Computed values

| Crystal | Theory | Work of separation (WoS) [J/m^2] | Shortest distance across the interface [Å] | Potential step due to the interface dipole [eV] |
|---|---|---|---|---|
| SnO2 (110) covered by Sc2O2S (0001) | r²SCAN+rVV10 | 0.86 | 2.18 | -0.44 |